First-principles data

* Ni-Sn compound Ni3Sn in Pmmn, #59: MACE-MPA-0 (machine-learned potential) unit cell volume (8 atoms) 103.5 Å³, volume per atom 12.93 Å³
* K2ZnZrSe3S in Cm: r2SCAN volume of the conventional unit cell (Z = 4) 826.9 Å³
* Ir3In in I4/mmm: r2SCAN volume of the conventional unit cell (8 atoms) 123.1 Å³, volume per atom 15.39 Å³
* CuAgGa2Se4 (copper silver gallium selenide) in I-4, #82: MS1 unit cell volume 375.5 Å³, number of atoms in the cell 16